Computed values

Within r2SCAN+rVV10, K2ZnSnTe4 (I-42m) is found to have a unit-cell volume (16 atoms) of 521.0 Å³.
Within DFT-r2SCAN, LaBN2 (P-1) is found to have a cell volume of 306.2 Å³, a number of formula units Z of 6 and a volume per atom of 12.76 Å³.
Within r2SCAN+rVV10, Ag8BiTe6 (R-3) is found to have a unit cell volume (hexagonal axes) of 1152 Å³, a number of formula units Z of 3 and a volume per atom of 25.61 Å³.
Within DFT-HSE06, MgAlAsO (Pca21) is found to have a cell volume of 265.5 Å³ and a number of atoms in the cell of 16.
TlGaSe2 (I4/mcm) was studied in PET-OMAD-S (machine-learned potential), where its cell volume equals 405.0 Å³ and its number of atoms in the cell equals 16.
La2CoGeO6 (P4/mmm) was studied in DFT-PBEsol, where its conventional cell volume equals 113.0 Å³ and its number of atoms in the cell equals 10.
Within PET-OMAD-S (machine-learned potential), LuN2 (Fm-3m) is found to have a cell volume V (Z = 4) of 144.5 Å³.
Ba3In3Al (C2/m) was studied in DFT-r2SCAN, where its cell volume equals 1031 Å³, its number of atoms in the cell equals 28 and its volume per atom equals 36.82 Å³.
Ti2SSe2Te (P3m1) was studied in HSE06+D3(BJ), where its unit-cell volume (6 atoms) equals 124.4 Å³.
LiF (Fm-3m) was studied in DFT-r2SCAN, where its unit cell volume (Z = 4) equals 62.99 Å³.
Ag3SbTe3 (R3c) was studied in DFT-PBEsol, where its unit cell volume (hexagonal axes) equals 1145 Å³, its number of atoms in the cell equals 42 and its volume per atom equals 27.25 Å³.
Within AM05, CuInGeSe4 (I-4) is found to have a cell volume V (Z = 2) of 356.7 Å³.